formula; space group; system; theory; remark; result
La3ScSb2; Immm; -; r2SCAN+rVV10; -; "magnitude of ms(Sc) with SOC 0.69 Bohr magnetons; spin contribution to the total magnetic moment with SOC 3.07 μB per formula unit"
LaCoAsO6; C2, No. 5; -; r2SCAN+U; -; "ΔE_hull 93 meV per atom; crystallographic density Dx 5.65 g/cc"
MnFe5; P4/mmm; (102) surface; r2SCAN; -; specific surface energy 2.4 J m⁻²
AgInTeS4; Imma, No. 74; -; r2SCAN; -; "Te-site Vzz -2.75 ×10²¹ V/m²; Te quadrupolar asymmetry parameter ηQ 0.40"
LaBi2O4I; P4/mmm, No. 123; -; r2SCAN; -; "Bi 6p orbital occupancy per atom 1.5; VBM-referenced center of mass of the occupied Bi 6p partial DOS -3.52 eV; O 2p orbital occupancy per atom 4.9; VBM-referenced center of mass of the occupied O 2p partial DOS -2.32 eV; I 5p orbital occupancy per atom 5.5; VBM-referenced center of mass of the occupied I 5p partial DOS -1.27 eV"
Mg2Ni3Si Laves phase; -; -; r2SCAN; -; density of electronic states at εF 0.37 per eV per atom
Rh6ZnAl5; Cmmm, No. 65; -; r2SCAN; -; "bare intraband plasma frequency ħω_p 4.65 eV; smallest eigenvalue of the unscreened plasma frequency tensor 4.55 eV; ħω of the lowest plasmon 19.67 eV; αs (opaque sample) 47 %; visible transmittance T_vis at a film thickness of 10 nm 28 %; energy width ΔE of the hyperbolic window 0.00 eV"
GdFePoO6; P-31c; -; r2SCAN+U; -; "ΔE_hull 55 meV per atom; crystallographic density Dx 7.11 g/cc"
LiNbO3-type lithium tantalate; -; -; r2SCAN; -; "Fröhlich coupling constant αh 4.3; electron Fröhlich coupling constant 2.9"
cadmium uranate (CdUO4); Cmmm, No. 65; hole-type charge carriers; HSE06+SOC; -; "Seebeck coefficient α for a doping density of 1e+18/cm³ at 300 K 767 μV/K; Seebeck coefficient α for a doping density of 1e+19/cm³ at 300 K 568 μV/K; Seebeck coefficient α for a doping density of 1e+20/cm³ at 300 K 371 μV/K; Seebeck coefficient α for a doping density of 1e+21/cm³ at 300 K 181 μV/K"
FeZn4; I4/m; -; r2SCAN; -; stiffness coefficient c16 -28.1 GPa
MgHfIr4Zn2; P4/mmm, No. 123; -; r2SCAN; -; "Mg-site Vzz 0.17 ×10²¹ V/m²; Mg quadrupolar asymmetry parameter ηQ 0.00; size of the Mg NMR quadrupolar coupling CQ 0.812 MHz; highest-frequency Mg NQR line 0.244 MHz; Hf quadrupolar asymmetry parameter ηQ 0.00"
Pd2AgSb; Fm-3m; (110) surface, 6.8 Å film; r2SCAN; -; "mean NN distance 2.742 Å; z_max − z_min of the slab's atomic positions 4.755 Å; smallest interatomic separation 2.681 Å"
SrCu2GeSe4; I222, No. 23; -; HSE06; -; theoretical band gap Eg 0.8 eV
PtCuGa; C2/m, No. 12; -; r2SCAN; -; "Pt 5d orbital occupancy per atom 9.1; occupied Pt 5d band centre relative to EF -3.74 eV; Cu 3d orbital occupancy per atom 9.7; occupied Cu 3d band centre relative to EF -3.04 eV; Ga 4s orbital occupancy per atom 1.2; occupied Ga 4s band centre relative to EF -7.45 eV"
HfTiGa4Al6; I-42m; -; r2SCAN+D3(BJ)-ATM; doubtful: the cell and its end members may not have kept one structure; enthalpy of mixing ΔH_mix from the P-4m2 end members HfGa2Al3 and TiGa2Al3 6.424 meV per atom
Sc2ZrS3; P63/mmc; -; r2SCAN; -; "CIELAB lightness L* 82; CIE a* -1; CIELAB yellow-blue coordinate b* 14; CIELAB chroma C* 14"
Ca2CrRhO6; P2_1/c, No. 14; -; HSE06; -; "magnitude of the largest Cr magnetic moment within atomic spheres 1.79 Bohr magnetons; magnitude of the largest Rh magnetic moment within atomic spheres 0.53 Bohr magnetons"
AgAu7In2Sb2; C2/m, No. 12; -; r2SCAN; -; "Ag quadrupolar asymmetry parameter ηQ 0.64; In-site Vzz -18.1 ×10²¹ V/m²; In quadrupolar asymmetry parameter ηQ 0.27; size of the In NMR quadrupolar coupling CQ 337 MHz; highest-frequency In NQR line 55.9 MHz"
TiCoSi; P-62m, No. 189; cadmium substitutional on silicon (CdSi) (next to 3 Co and 6 Ti), 1/9 substitution; PBEsol; doubtful: the average over energy may be far from the value at the Fermi level itself, and can even change the other way; DOS near EF (about ±0.4 eV) 0.747 states/eV per atom
Nd2HoIn3Te6; C2/m, No. 12; -; r2SCAN+rVV10; -; N(EF) including spin-orbit coupling 0.03 per eV per atom
CoNi2Pt3Cu6; C2/m, No. 12; -; r2SCAN; -; magnetic moment per atom 0.2 Bohr magnetons per atom
LiTaIrGa; F-43m, No. 216; -; r2SCAN; -; formation energy -0.7 eV atom⁻¹
C15H17BrO3S; P-1, No. 2; -; r2SCAN+rVV10; -; "electron effective mass at 9° from the b axis 2.4 m_0; effective electron mass at 12° to the a* axis 8.1 m_0"
Ni12AlB5; Immm, No. 71; -; r2SCAN; -; "Ni 3d orbital occupancy per atom 8.8; occupied Ni 3d band centre relative to EF -2.37 eV; Al 3p orbital occupancy per atom 2.5; occupied Al 3p band centre relative to EF -4.42 eV; B 2p orbital occupancy per atom 2.7; occupied B 2p band centre relative to EF -5.46 eV"
Nb3Mn2Al3; Immm; -; r2SCAN; -; mean combined spin moment of each Mn atom and the polarization it induces 2.67 Bohr magnetons
Ta2S8I; I422, No. 97; -; r2SCAN+rVV10; -; volume 23 Å3/atom
CsDyS4; P4/nbm, No. 125; cesium vacancy (VCs), at the allowed chemical potentials that minimize its formation energy; r2SCAN+rVV10 with HSE06 band edges; -; "E_f(q = 0, EF = E_VBM) 0.56 eV; E_f(q = -1, EF = E_VBM) 0.65 eV"
Sc3NbFe6Al2; Cm, No. 8; -; PBEsol; -; "crystallographic density Dx 6.18 g/cc; density of states at the Fermi level 0.82 per eV per atom"
Hf2Te; C2/m; at 300 K; r2SCAN; "metallic, and in good metals electrons carry most of the heat; the lattice part leaves out scattering by electrons, so may be too high"; "κe (Wiedemann–Franz, 300 K) 6.3 W m⁻¹ K⁻¹; κ_lat (a axis) 2.7 W m⁻¹ K⁻¹; b-axis lattice thermal conductivity 4.0 W m⁻¹ K⁻¹; c-axis phonon thermal conductivity kph 3.0 W m⁻¹ K⁻¹"
BaTb2S4; Pnma, No. 62; lanthanum substitutional on barium (LaBa), at the allowed chemical potentials that minimize its formation energy; r2SCAN+rVV10 with HSE06 band edges; -; formation energy with the Fermi level at midgap -0.93 eV
CsLiSc2Si4O12; C2/m, No. 12; temperature: 300, mass of: Cs, mass: 39.1; Boltzmann equation in PET-MAD, on a structure that the potential relaxed and DFT didn't, with Cs's mass set to 39.1; -; "average κL at 300 K (MLIP, BTE, one element's mass modified) 8.15 W m⁻¹ K⁻¹; κL along the highest-κL direction with one element's mass modified (BTE, MLIP, 300 K) 12.24 W m⁻¹ K⁻¹; average isotopically pure lattice thermal conductivity at 300 K (BTE, machine-learning potential, atomic mass of one element changed) 8.20 W m⁻¹ K⁻¹"